DFT results

When rhombohedral Au4In3Sn3Sb2 in R3m (+1% biaxial strain in the (0001) plane) is calculated with DFT (r2SCAN), the relative change in the (0001) interplanar spacing is -1.724 %.
When Mn6N in P-31m (-0.8% biaxial strain in the (0001) plane) is calculated with DFT (r2SCAN), the relative change in the (0001) interplanar spacing is 0.700 %.
When rhombohedral TaSe2 in R-3m (+1.6% biaxial strain in the (0001) plane) is calculated with r2SCAN+D3(BJ), the relative change in the (0001) interplanar spacing is -0.643 %.
We ran r2SCAN+D3(BJ) on SnPtS2Te2 in P3m1 (+2% biaxial strain in the (0001) plane) and found that its relative change in the (0001) interplanar spacing is -4.085 %.
We ran DFT (r2SCAN) on Sn6Ge5Si in P3m1 (-2.4% biaxial strain in the (0001) plane) and found that its relative change in the (0001) interplanar spacing is 1.169 %.